{"compound": "AlCd2CuTe4", "space_group": "I-42m", "method": "r2SCAN", "GH [GPa]": 19.14, "Young's modulus E in the Hill approximation [GPa]": 50.61, "single-crystal elastic constant C11 [GPa]": 62.95, "single-crystal elastic constant C12 [GPa]": 38.41, "single-crystal elastic constant C13 [GPa]": 39.79}
{"compound": "Ag2Al2STe3", "space_group": "C2", "system": "nitrogen substitutional on tellurium, Wyckoff site 2a, x = 0, y = 0.7, z = 0", "method": "r2SCAN+rVV10 with HSE06 band edges", "(0/1-) thermodynamic transition level above the valence band edge [eV]": 0.07, "(0/1-) thermodynamic transition level below the conduction band edge [eV]": 2.09}
{"compound": "InAlTe3", "space_group": "Cc", "system": "Mg on Al's site", "method": "r2SCAN+rVV10 with HSE06 band edges", "no. of unpaired e⁻ (charge 0)": 1, "no. of unpaired e⁻ (charge -1)": 0.00}
{"compound": "Ni3B", "space_group": "Pnma", "system": "(010) surface, ending in Ni over NiB", "method": "r2SCAN", "work function φ [eV]": 4.29}
{"compound": "AgAs2AuBa2", "space_group": "P-6m2", "method": "r2SCAN+rVV10", "electric field gradient (EFG) Vzz at barium nuclei [×10²¹ V/m²]": -2.43, "asymmetry parameter η of the Ba EFG tensor": 0.00, "magnitude of the Ba quadrupole coupling constant [MHz]": 13.8, "position of the highest-frequency peak in the barium NQR spectrum [MHz]": 6.92, "electric field gradient (EFG) Vzz at silver nuclei [×10²¹ V/m²]": 22.2, "asymmetry parameter η of the Ag EFG tensor": 0.00}
{"compound": "La2O7Si2", "space_group": "C2/m", "system": "chlorine substitutional on oxygen, 8j, frac. coords. 0.23 0.14 0.23", "method": "r2SCAN with HSE06 band edges", "E_ZPL (hole capture, initial charge -1) [eV]": 4.31, "Franck–Condon shift for hole capture at charge -1 [eV]": 1.34, "mean phonon energy ħω for hole capture at q = -1 [meV]": 70, "S (Huang–Rhys, lower bound) for h⁺ capture at q = -1": 19.1, "classical hole capture barrier from the configuration coordinate diagram (initial charge -1) [eV]": 1.63, "PL peak position for radiative hole capture by the -1 charge state [eV]": 2.96}
{"compound": "β-FeSi2", "system": "boron substitutional on silicon, Wyckoff site 16g, x = 0.13, y = 0.04, z = 0.73", "method": "r2SCAN with HSE06 band edges", "remark": "further charges may be stable", "(0/1-) thermodynamic transition level above the valence band edge [eV]": 0.30, "(0/1-) thermodynamic transition level below the conduction band edge [eV]": 1.30}
{"compound": "AlCe3S7V (10-10) surface", "space_group": "P6_3", "system": "terminated by S over S and Ce", "method": "r2SCAN", "sphere-integrated magnetic moment of the topmost cerium atoms [μB]": 1.01, "sphere-integrated magnetic moment of the topmost vanadium atoms [μB]": 2.15}
{"compound": "Li3Sb2Sm", "space_group": "P-3m1", "system": "native lithium interstitial, growth conditions giving the lowest defect formation energy", "method": "r2SCAN with HSE06 band edges", "energy of formation for net charge +1 with the electron chemical potential at the VBM [eV]": 0.54, "energy of formation for net charge 0 with the electron chemical potential at the VBM [eV]": 0.61}
{"compound": "AmMoO8P2", "space_group": "C2/m", "method": "r2SCAN+U", "magnetization M [μB/atom]": 0.00}
{"compound": "C6H18N8O6S2", "space_group": "P-1", "method": "MACE-MPA-0+D3(BJ) (machine-learned potential)", "bulk modulus B [GPa]": 17}
{"compound": "BCuSe2", "space_group": "Pna2_1", "system": "hydrogen in an interstitial position", "method": "HSE06", "(1+/1-) thermodynamic transition level above the valence band edge [eV]": 0.43, "(1+/1-) thermodynamic transition level below the conduction band edge [eV]": 2.18}